Simulation summary

* C11H11N3O7 [P-1, #2]: r2SCAN+rVV10 electrons per atom (filled shells, N 2p) 3.8, band centre from the valence band top (filled shells, N 2p) -4.32 eV